First-principles data

[r2SCAN + spin-orbit coupling] ordered Mg0.5Zn0.5SnAs2 (#82) (remark: The undoped crystal's own electrons and holes change the coefficient by 10 μV/K or more up to 10¹⁹ per cm³ at 900 K, and the second set's often at heavier doping and lower temperature too. Those values hang on the gap, and on giving electrons and holes the same relaxation time. r2SCAN usually makes a gap too narrow. HSE06 gives these bands a gap of 0.93 eV): intrinsic carrier concentration ni at room temperature = 3.1e+13 per cm³, intrinsic carrier concentration ni at T = 600 K = 2.9e+16 per cm³, intrinsic carrier concentration ni at T = 900 K = 4.3e+17 per cm³
[HSE06 + spin-orbit coupling] NiPt2Se6 (#12): intrinsic carrier concentration ni at room temperature = 3.2e+18 per cm³, intrinsic carrier concentration ni at T = 600 K = 3.3e+19 per cm³, intrinsic carrier concentration ni at T = 900 K = 9.3e+19 per cm³
[HSE06 + spin-orbit coupling] PbHfS3 (Pnma): intrinsic carrier concentration ni at T = 900 K = 6.3e+14 per cm³
[r2SCAN + spin-orbit coupling] Ca2MgSb2 (#36) (remark: The undoped crystal's own electrons and holes change the coefficient by 10 μV/K or more up to 10¹⁸ per cm³ at 900 K, and the second set's often at heavier doping and lower temperature too. Those values hang on the gap, and on giving electrons and holes the same relaxation time. r2SCAN usually makes a gap too narrow. HSE06 gives these bands a gap of 0.85 eV): intrinsic carrier concentration ni at T = 600 K = 2.6e+16 per cm³, intrinsic carrier concentration ni at T = 900 K = 5e+17 per cm³
[r2SCAN + spin-orbit coupling] delafossite copper(I) gallium oxide (remark: The undoped crystal's own electrons and holes change the coefficient by 10 μV/K or more up to 10¹⁸ per cm³ at 900 K, and the second set's often at heavier doping and lower temperature too. Those values hang on the gap, and on giving electrons and holes the same relaxation time. r2SCAN usually makes a gap too narrow. HSE06 gives these bands a gap of 2.43 eV): intrinsic carrier concentration ni at T = 900 K = 1.1e+17 per cm³
[r2SCAN + spin-orbit coupling] CaSn5Te6 (#12) (remark: The undoped crystal's own electrons and holes change the coefficient by 10 μV/K or more up to 10¹⁸ per cm³ at 600 K and up to 10¹⁹ at 900 K, and the second set's often at heavier doping and lower temperature too. Those values hang on the gap, and on giving electrons and holes the same relaxation time. r2SCAN usually makes a gap too narrow. HSE06 gives these bands a gap of 0.51 eV): intrinsic carrier concentration ni at room temperature = 1.3e+15 per cm³, intrinsic carrier concentration ni at T = 600 K = 2.9e+17 per cm³, intrinsic carrier concentration ni at T = 900 K = 3.6e+18 per cm³
[r2SCAN + spin-orbit coupling] Y3In3HfSe8 (#166) (remark: The undoped crystal's own electrons and holes change the coefficient by 10 μV/K or more up to 10¹⁸ per cm³ at 600 K and up to 10¹⁹ at 900 K, and the second set's often at heavier doping and lower temperature too. Those values hang on the gap, and on giving electrons and holes the same relaxation time. r2SCAN usually makes a gap too narrow. HSE06 gives these bands a gap of 0.60 eV): intrinsic carrier concentration ni at room temperature = 1.8e+16 per cm³, intrinsic carrier concentration ni at T = 600 K = 1.2e+18 per cm³, intrinsic carrier concentration ni at T = 900 K = 6.4e+18 per cm³
[r2SCAN + spin-orbit coupling] CaSc2Se4 (#10) (remark: The undoped crystal's own electrons and holes change the coefficient by 10 μV/K or more up to 10¹⁸ per cm³ at 900 K, and the second set's often at heavier doping and lower temperature too. Those values hang on the gap, and on giving electrons and holes the same relaxation time. r2SCAN usually makes a gap too narrow. HSE06 gives these bands a gap of 1.42 eV): intrinsic carrier concentration ni at T = 600 K = 5.8e+15 per cm³, intrinsic carrier concentration ni at T = 900 K = 2.6e+17 per cm³
[r2SCAN + spin-orbit coupling] gamma′-gallium(II) selenide: intrinsic carrier concentration ni at T = 900 K = 1.1e+16 per cm³
[r2SCAN + spin-orbit coupling] LaBi5O9 (#8): intrinsic carrier concentration ni at T = 900 K = 2e+16 per cm³
[r2SCAN + spin-orbit coupling] MgNb4O10 (P1) (remark: The undoped crystal's own electrons and holes change the coefficient by 10 μV/K or more up to 10¹⁹ per cm³ at 600 K and up to 10²⁰ at 900 K, and the second set's often at heavier doping and lower temperature too. Those values, of which some even have their sign reversed, hang on the gap, and on giving electrons and holes the same relaxation time. r2SCAN usually makes a gap too narrow. HSE06 gives these bands a gap of 1.26 eV): intrinsic carrier concentration ni at room temperature = 3.7e+15 per cm³, intrinsic carrier concentration ni at T = 600 K = 2.4e+18 per cm³, intrinsic carrier concentration ni at T = 900 K = 2.7e+19 per cm³
[HSE06 + spin-orbit coupling] In2GeTe (I-42d): intrinsic carrier concentration ni at room temperature = 7.5e+14 per cm³, intrinsic carrier concentration ni at T = 600 K = 1e+17 per cm³, intrinsic carrier concentration ni at T = 900 K = 7.2e+17 per cm³
[HSE06 + spin-orbit coupling] SrTa2N4 (#63): intrinsic carrier concentration ni at T = 600 K = 1.2e+15 per cm³, intrinsic carrier concentration ni at T = 900 K = 1e+17 per cm³
[r2SCAN + spin-orbit coupling] MgNb2O4 (#57): intrinsic carrier concentration ni at T = 900 K = 1.8e+16 per cm³
[r2SCAN + spin-orbit coupling] KCuZrSe3 (#63) (remark: The undoped crystal's own electrons and holes change the coefficient by 10 μV/K or more up to 10¹⁹ per cm³ at 600 K and up to 10¹⁹ at 900 K, and the second set's often at heavier doping and lower temperature too. Those values hang on the gap, and on giving electrons and holes the same relaxation time. r2SCAN usually makes a gap too narrow. HSE06 gives these bands a gap of 0.96 eV): intrinsic carrier concentration ni at room temperature = 3.3e+15 per cm³, intrinsic carrier concentration ni at T = 600 K = 1.1e+18 per cm³, intrinsic carrier concentration ni at T = 900 K = 1e+19 per cm³
[r2SCAN + spin-orbit coupling] SiAs4Te7 (P-3m1) (remark: The undoped crystal's own electrons and holes change the coefficient by 10 μV/K or more up to 10¹⁹ per cm³ at 300 K, up to 10²⁰ at 600 K and up to 10²⁰ at 900 K, and the second set's often at heavier doping and lower temperature too. Those values, of which some even have their sign reversed, hang on the gap, and on giving electrons and holes the same relaxation time. r2SCAN usually makes a gap too narrow. HSE06 gives these bands a gap of 0.17 eV): intrinsic carrier concentration ni at room temperature = 5e+18 per cm³, intrinsic carrier concentration ni at T = 600 K = 3.9e+19 per cm³, intrinsic carrier concentration ni at T = 900 K = 1.1e+20 per cm³
[HSE06 + spin-orbit coupling] Ba2Bi2O7 (#74): intrinsic carrier concentration ni at T = 900 K = 1.4e+16 per cm³
[HSE06 + spin-orbit coupling] antiperovskite Ca3SnO: intrinsic carrier concentration ni at room temperature = 2.5e+16 per cm³, intrinsic carrier concentration ni at T = 600 K = 8.8e+17 per cm³, intrinsic carrier concentration ni at T = 900 K = 4.2e+18 per cm³
[r2SCAN + spin-orbit coupling] Ba3As2P (P-62m) (remark: The undoped crystal's own electrons and holes change the coefficient by 10 μV/K or more up to 10¹⁸ per cm³ at 600 K and up to 10²⁰ at 900 K, and the second set's often at heavier doping and lower temperature too. Those values, of which some even have their sign reversed, hang on the gap, and on giving electrons and holes the same relaxation time. r2SCAN usually makes a gap too narrow. HSE06 gives these bands a gap of 0.91 eV): intrinsic carrier concentration ni at room temperature = 1.8e+14 per cm³, intrinsic carrier concentration ni at T = 600 K = 2.6e+17 per cm³, intrinsic carrier concentration ni at T = 900 K = 4.3e+18 per cm³
[r2SCAN + spin-orbit coupling] Hg3BeTe4 (#215) (remark: The undoped crystal's own electrons and holes change the coefficient by 10 μV/K or more up to 10¹⁹ per cm³ at 600 K and up to 10¹⁹ at 900 K, and the second set's often at heavier doping and lower temperature too. Those values, of which some even have their sign reversed, hang on the gap, and on giving electrons and holes the same relaxation time. r2SCAN usually makes a gap too narrow. HSE06 gives these bands a gap of 0.63 eV): intrinsic carrier concentration ni at room temperature = 8.7e+15 per cm³, intrinsic carrier concentration ni at T = 600 K = 4.3e+17 per cm³, intrinsic carrier concentration ni at T = 900 K = 2.2e+18 per cm³
[r2SCAN + spin-orbit coupling] CoGa3 (P42/mnm) (remark: The undoped crystal's own electrons and holes change the coefficient by 10 μV/K or more up to 10²¹ per cm³ at 300 K, up to 10²¹ at 600 K and up to 10²¹ at 900 K, and the second set's often at heavier doping and lower temperature too. Those values, of which some even have their sign reversed, hang on the overlap, and on giving electrons and holes the same relaxation time): intrinsic carrier concentration ni at room temperature = 1e+21 per cm³, intrinsic carrier concentration ni at T = 600 K = 1.1e+21 per cm³, intrinsic carrier concentration ni at T = 900 K = 1.3e+21 per cm³
[HSE06 + spin-orbit coupling] wurtz-kesterite Ag2CdSnS4: intrinsic carrier concentration ni at T = 900 K = 2.3e+15 per cm³
[HSE06 + spin-orbit coupling] monoclinic silicon monoarsenide: intrinsic carrier concentration ni at T = 900 K = 1.1e+16 per cm³
[r2SCAN + spin-orbit coupling] YSb3S6 (#11) (remark: The undoped crystal's own electrons and holes change the coefficient by 10 μV/K or more up to 10¹⁸ per cm³ at 900 K, and the second set's often at heavier doping and lower temperature too. Those values hang on the gap, and on giving electrons and holes the same relaxation time. r2SCAN usually makes a gap too narrow. HSE06 gives these bands a gap of 1.49 eV): intrinsic carrier concentration ni at T = 600 K = 3.2e+15 per cm³, intrinsic carrier concentration ni at T = 900 K = 1.7e+17 per cm³
[HSE06 + spin-orbit coupling] LaCuSn (#194): intrinsic carrier concentration ni at room temperature = 5e+20 per cm³, intrinsic carrier concentration ni at T = 600 K = 5.4e+20 per cm³, intrinsic carrier concentration ni at T = 900 K = 6.1e+20 per cm³
[r2SCAN + spin-orbit coupling] BaIn2P2 (P21/m) (remark: The undoped crystal's own electrons and holes change the coefficient by 10 μV/K or more up to 10¹⁹ per cm³ at 900 K, and the second set's often at heavier doping and lower temperature too. Those values hang on the gap, and on giving electrons and holes the same relaxation time. r2SCAN usually makes a gap too narrow. HSE06 gives these bands a gap of 0.96 eV): intrinsic carrier concentration ni at T = 600 K = 4.6e+16 per cm³, intrinsic carrier concentration ni at T = 900 K = 8.8e+17 per cm³
[r2SCAN + spin-orbit coupling] Ag2InGaTe4 (I-4) (remark: The undoped crystal's own electrons and holes change the coefficient by 10 μV/K or more up to 10¹⁸ per cm³ at 600 K and up to 10¹⁹ at 900 K, and the second set's often at heavier doping and lower temperature too. Those values hang on the gap, and on giving electrons and holes the same relaxation time. r2SCAN usually makes a gap too narrow. HSE06 gives these bands a gap of 0.93 eV): intrinsic carrier concentration ni at room temperature = 7.3e+13 per cm³, intrinsic carrier concentration ni at T = 600 K = 4.4e+16 per cm³, intrinsic carrier concentration ni at T = 900 K = 5.4e+17 per cm³
[r2SCAN + spin-orbit coupling] TiIrZnAl (#216) (remark: The undoped crystal's own electrons and holes change the coefficient by 10 μV/K or more up to 10¹⁹ per cm³ at 600 K and up to 10²⁰ at 900 K, and the second set's often at heavier doping and lower temperature too. Those values hang on the gap, and on giving electrons and holes the same relaxation time. HSE06 gives these bands a gap of 0.71 eV): intrinsic carrier concentration ni at room temperature = 5.3e+16 per cm³, intrinsic carrier concentration ni at T = 600 K = 7.6e+18 per cm³, intrinsic carrier concentration ni at T = 900 K = 5.5e+19 per cm³
[r2SCAN + spin-orbit coupling] Sr2MgBiSb (Cmc21) (remark: The undoped crystal's own electrons and holes change the coefficient by 10 μV/K or more up to 10¹⁸ per cm³ at 900 K, and the second set's often at heavier doping and lower temperature too. Those values hang on the gap, and on giving electrons and holes the same relaxation time. r2SCAN usually makes a gap too narrow. HSE06 gives these bands a gap of 0.88 eV): intrinsic carrier concentration ni at T = 600 K = 1.9e+16 per cm³, intrinsic carrier concentration ni at T = 900 K = 4.6e+17 per cm³
[r2SCAN + spin-orbit coupling] Sr2WN3 (#2) (remark: The undoped crystal's own electrons and holes change the coefficient by 10 μV/K or more up to 10¹⁹ per cm³ at 900 K, and the second set's often at heavier doping and lower temperature too. Those values, of which some even have their sign reversed, hang on the gap, and on giving electrons and holes the same relaxation time. r2SCAN usually makes a gap too narrow. HSE06 gives these bands a gap of 1.71 eV): intrinsic carrier concentration ni at T = 600 K = 5.8e+15 per cm³, intrinsic carrier concentration ni at T = 900 K = 4.3e+17 per cm³
[r2SCAN + spin-orbit coupling] rock-salt lead polonide (remark: The undoped crystal's own electrons and holes change the coefficient by 10 μV/K or more up to 10¹⁹ per cm³ at 300 K, up to 10²⁰ at 600 K and up to 10²⁰ at 900 K, and the second set's often at heavier doping and lower temperature too. Those values hang on the overlap, and on giving electrons and holes the same relaxation time. r2SCAN can close a real gap. HSE06 gives these bands no gap): intrinsic carrier concentration ni at room temperature = 2e+19 per cm³, intrinsic carrier concentration ni at T = 600 K = 5.5e+19 per cm³, intrinsic carrier concentration ni at T = 900 K = 1.1e+20 per cm³
[r2SCAN + spin-orbit coupling] BaP10 (#36): intrinsic carrier concentration ni at T = 900 K = 5.6e+16 per cm³